Computed values

Pb3SiCl2 (#12) by DFT (PBEsol) (remark: doubtful: it relaxed to a cell whose proportions differ from the given one's by over 8%) → average DOS within approximately ±0.4 eV of the Fermi level 0.220 states/eV per atom, highest phonon frequency at q = 0 for the cell used in the calculation 301.6 cm⁻¹
Cr3AgSe8 (#12), spin polarisation off by r2SCAN meta-GGA → average DOS within approximately ±0.4 eV of the Fermi level 0.720 states/eV per atom, energy relative to the FM-initialized state 673.9 meV per Cr atom
Sc2SbBi (Pbcm) by DFT-LDA → average DOS within approximately ±0.4 eV of the Fermi level 0.291 states/eV per atom
Y8GaAl2 (#2), neutral Ga self-interstitial (Ga_{i}), supercell of 33 atoms by DFT (PBEsol) → average DOS within approximately ±0.4 eV of the Fermi level 1.008 states/eV per atom
SnPt4Se10 (#164), neutral Se-on-Pt antisite defect (Se_{Pt}) (site 2 of 2), supercell of 45 atoms by TASK → average DOS within approximately ±0.4 eV of the Fermi level 0.110 states/eV per atom
ordered MgTe0.5Se2.5 (#15) by r2SCAN meta-GGA → average DOS within approximately ±0.4 eV of the Fermi level 0.182 states/eV per atom
ordered Ba0.5Sr1.5Cu (#12), substitutional Zn impurity at the Cu site (Zn_{Cu}) (site 2 of 2), 1 in every 12 substituted by DFT (PBEsol) → average DOS within approximately ±0.4 eV of the Fermi level 0.904 states/eV per atom
Sc3Rh7P4 (#12), neutral Rh-site vacancy (V_{Rh}) (site 2 of 4), supercell of 28 atoms by DFT (PBEsol) (remark: doubtful: the average over energy may be far from the value at the Fermi level itself, and can even change the other way) → average DOS within approximately ±0.4 eV of the Fermi level 0.545 states/eV per atom
Ca5Pt2 (#2), substitutional Sc impurity at the Ca site (Sc_{Ca}) (10-fold site), 1 in every 20 substituted by vdW-DF3-opt2 → average DOS within approximately ±0.4 eV of the Fermi level 0.610 states/eV per atom
SrAg3Al2 (#63), neutral Ag-site vacancy (V_{Ag}) (8-fold site), supercell of 24 atoms by HSE06 hybrid DFT → average DOS within approximately ±0.4 eV of the Fermi level 0.340 states/eV per atom
PtAg3 (#221), substitutional Mo impurity at the Pt site (Mo_{Pt}), doped with 11.1% molybdenum by DFT-LDA → average DOS within approximately ±0.4 eV of the Fermi level 0.400 states/eV per atom, spin polarization near the Fermi level -0.84 %, total magnetic moment per cell 4.025 μ_B, largest local spin magnetic moment μ_spin 2.708 μ_B
Rh (Fm-3m), V substituting for Rh, 12.5% V by vdW-DF → average DOS within approximately ±0.4 eV of the Fermi level 1.135 states/eV per atom
Ca2Au3Sn2 (#12), neutral Ca-on-Sn antisite defect (Ca_{Sn}) (13-fold site), supercell of 42 atoms by r2SCAN meta-GGA → average DOS within approximately ±0.4 eV of the Fermi level 0.292 states/eV per atom
CdCu2O3 (#59) by DFT (PBEsol) → average DOS within approximately ±0.4 eV of the Fermi level 0.290 states/eV per atom
VAuAl (#63) by r2SCAN meta-GGA → average DOS within approximately ±0.4 eV of the Fermi level 0.528 states/eV per atom, spin polarization near the Fermi level 41.97 %, highest phonon frequency at q = 0 for the cell used in the calculation 324.5 cm⁻¹, largest local spin magnetic moment μ_spin 2.418 μ_B
MnFe8Co3Ni4 (#99) by DFT (PBEsol) (remark: doubtful) → average DOS within approximately ±0.4 eV of the Fermi level 1.222 states/eV per atom, spin polarization near the Fermi level -7.78 %, G_VRH 97.71 GPa, Young's modulus E in the Hill approximation 251.8 GPa, elastic stiffness coefficient c11 379.6 GPa, elastic stiffness coefficient c12 44.65 GPa
TaNi2Pd (#59) by MS-PBEl → average DOS within approximately ±0.4 eV of the Fermi level 0.595 states/eV per atom
Hf3Zr2VN6 (#156) by SOGGA11 → average DOS within approximately ±0.4 eV of the Fermi level 0.434 states/eV per atom
Y3Cu3AlIn2 (Amm2) by optB88-vdW → average DOS within approximately ±0.4 eV of the Fermi level 0.531 states/eV per atom
LaCuAuGaGe (#44), SL with (m, n) = (3, 3) by HSE06 hybrid DFT → average DOS within approximately ±0.4 eV of the Fermi level 0.337 states/eV per atom
Nb3Cu2 (#139) by DFT (PBEsol) (remark: doubtful: it relaxed to a cell whose proportions differ from the given one's by over 8%) → average DOS within approximately ±0.4 eV of the Fermi level 0.598 states/eV per atom
ordered Hf0.5Ti2.5ZrO (#139) by DFT (PBEsol) → average DOS within approximately ±0.4 eV of the Fermi level 0.919 states/eV per atom, energy relative to the composition-weighted average of Hf3ZrO and Ti3ZrO in their Pm-3m forms 12.90 meV atom⁻¹
ordered Ti0.5Hf0.25Zr0.25Rh3 (#139) by DFT (PBEsol) → average DOS within approximately ±0.4 eV of the Fermi level 0.907 states/eV per atom
WCo (#51) by r2SCAN meta-GGA → average DOS within approximately ±0.4 eV of the Fermi level 0.838 states/eV per atom, highest phonon frequency at q = 0 for the cell used in the calculation 267.3 cm⁻¹